DFT results

silver jarosite (AgFe3(SO4)2(OH)6)
functional: r²SCAN+U
band gap pressure coefficient: -34.4 meV/GPa
computed band gap volume deformation potential: 2.13 eV
computed volume deformation potential of the minimum direct band gap: 2.09 eV
d ln M/d ln V: 0.04
hydrostatic bulk modulus: 61.7 GPa

CsHfCl14 in P1
functional: r²SCAN+rVV10 shifted to the HSE06 gap
refractive index in the long-wavelength limit: 1.95
electronic dielectric constant: 3.81
589 nm refractive index: 2.27
Δn (long-wavelength limit): 0.594
birefringence Δn at 589 nm: 1.434
direct absorption onset at α = 1 μm⁻¹: 1.47 eV

ZrRhPdAu in Pmmm, +0.8% [010] uniaxial strain
functional: r2SCAN
minimum optical phonon frequency ω_min at the Γ point (imaginary modes negative): 113.8 cm^-1

NiPd6Au5 in Immm
functional: r2SCAN
distance between the nearest palladium and gold atoms: 2.73 angstrom
distance between the nearest nickel and palladium atoms: 2.74 angstrom

Na3NbS4 in Fdd2
functional: r2SCAN
m_e* along a: 1.5 m₀
electron effective mass along b: 1.6 m₀
electron m* (∥ c): 1.9 m₀

CaNi2B in P6_222
functional: r2SCAN
density of states at the Fermi level: 0.49 per eV per atom

YInSc2Te2 in P4mm
functional: PBEsol
minimum optical phonon frequency ω_min at the Γ point (imaginary modes negative): 39.04 cm^-1

ZrSiSe in P4/nmm, holes
functional: r²SCAN with spin–orbit coupling
remark: The undoped crystal's own electrons and holes change the coefficient by 10 μV/K or more up to 10²⁰ per cm³ at 300 K, up to 10²⁰ at 600 K and up to 10²¹ at 900 K, and the second set's often at heavier doping and lower temperature too. Those values hang on the overlap, and on giving electrons and holes the same relaxation time. r2SCAN can close a real gap. HSE06 gives these bands no gap
maximum power factor per unit relaxation time (PF/τ) at 300 K: 35 ×10¹⁰ W/(m K² s)
maximum power factor per unit relaxation time (PF/τ) at 600 K: 72 ×10¹⁰ W/(m K² s)
maximum power factor per unit relaxation time (PF/τ) at 900 K: 82 ×10¹⁰ W/(m K² s)

AgAl3As2Se2 in P-4m2, Al vacancy, site 2f at 0.5 0.5 0.26
functional: r²SCAN with HSE06 band edges
no. of unpaired electrons for defect charge +2: 1
no. of unpaired electrons for defect charge +1: 0.00
no. of unpaired electrons for defect charge -1: 0.00
no. of unpaired electrons for defect charge -2: 1
no. of unpaired electrons for defect charge -3: 0.00

Ca2Cu3ZnSn4 in P-4m2
functional: r2SCAN
mean atoms-in-molecules (AIM) charge on Ca: 1.42 e
mean atoms-in-molecules (AIM) charge on Cu: -0.43 e
mean atoms-in-molecules (AIM) charge on Zn: -0.05 e
mean atoms-in-molecules (AIM) charge on Sn: -0.37 e

ScAlTa2O8 in Cmmm
functional: r2SCAN
mean atomic volume: 11 Å³ per atom

monoclinic Cr3Se4
functional: r2SCAN
rms vibrational amplitude of chromium along a single axis at T = 298 K: 0.084 angstrom
rms vibrational amplitude of selenium along a single axis at T = 298 K: 0.085 angstrom

TbCu3S3 in R-3, (11-23) slab
functional: r2SCAN
γ_surf: 0.5 J/m²

beta-TeO3, V(Te), chemical potentials set by the host's decomposition products
functional: r²SCAN with HSE06 band edges
E_form at the VBM (q = +4): 0.80 eV
E_form at the VBM (q = +3): 2.13 eV
E_form at the VBM (q = +2): 3.94 eV
E_form at the VBM (q = +1): 6.11 eV
E_form at the VBM (q = -3): 17.53 eV

PdAuZn in I4mm
functional: HSE06
elastic constant C13: 132.4 GPa
elastic constant C33: 160.8 GPa
elastic constant C44: 69.19 GPa
Poisson's ratio (Hill): 0.397
speed of sound (longitudinal, polycrystalline): 3.696 km s⁻¹
polycrystalline transverse sound velocity: 1.525 km s⁻¹

YMnSi in P4/nmm, (103) slab, outermost layer Si, subsurface Y (out of YMn), Mn (out of YMn) and Si
functional: r2SCAN
γ_surf: 1.6 J/m²

Al2(B3O7)(OH) in Pnma
functional: r2SCAN
distance between the nearest hydrogen and oxygen atoms: 0.97 angstrom
distance between the nearest boron and oxygen atoms: 1.33 angstrom
distance between the nearest aluminum and oxygen atoms: 1.75 angstrom

TiNbRhIr in I-4m2
functional: r2SCAN
density of states at the Fermi level: 0.91 per eV per atom

Ba2YVO6 in Fm-3m
functional: r²SCAN shifted to the HSE06 gap
refractive index in the long-wavelength limit: 2.25
electronic dielectric constant: 5.07
589 nm refractive index: 2.38
reciprocal dispersive power: 12
direct absorption onset at α = 1 μm⁻¹: 3.18 eV
computed absorption onset relative to the band gap: 0.34 eV

Li4Ca2MgSi2N6 in C2/m, Al(Si)
functional: r²SCAN with HSE06 band edges
remark: further charges may be stable
(0/-) CTL above the VBM: 0.94 eV
(0/-) CTL below the CBM: 3.65 eV

Pt6In2BP in I4mm
functional: r2SCAN
rigidity modulus: 41.8 GPa
elastic modulus: 113 GPa
Poisson coefficient: 0.36
ρ: 14 g cm⁻³
hydrostatic bulk modulus: 127 GPa
A_U: 2.1

InGa2 in I4/mmm, constrained to the InSn2 lattice
functional: PBEsol
electronic density of states near the Fermi level (within about 0.2 eV): 0.509 states/eV per atom
average v_F: 8.876 10⁵ m/s
elastic constant C11: 16.49 GPa
elastic constant C12: 1.87 GPa
elastic constant C13: 5.73 GPa
elastic constant C33: 4.19 GPa

Ti2MoAl in P4/mmm
functional: r2SCAN
mean atomic volume: 16 Å³ per atom

TiTa2W8 in C2/m
functional: r2SCAN
product of resistivity and electron mean free path along the least favourable axis: 12.4 ×10⁻¹⁶ Ω m²